Calculated properties

V2MoB6 in R-3m
functional: revPBE
remark: doubtful: it includes the strain energy of another functional's geometry
excess enthalpy over a mechanical mixture of P6/mmm VB₂ and P6/mmm MoB₂: -3.371 meV atom⁻¹